Computed values

- PdAuGa (P-62m): DFT-r2SCAN L* (CIELAB colour) 83, a* value -2, b* (CIELAB color) 0.00, metric chroma C*ab 2
- PdGe2Te4 (R-3m): r2SCAN+rVV10 L* (CIELAB colour) 77, a* value 5, b* (CIELAB color) -2, metric chroma C*ab 5